First-principles data

With Boltzmann equation in PBEsol, we obtain for LiSmS2 (R-3m) (temperature: 300) a mean frequency-normalised phonon broadening at 300 K from Boltzmann transport with the PBEsol functional of 10.00 %.